lithium rubidium molybdate (Cc, #9) / r²SCAN with HSE06 band edges (remark: only lower bounds) / n-type doping limit (E_CBM − EF) 0.55 eV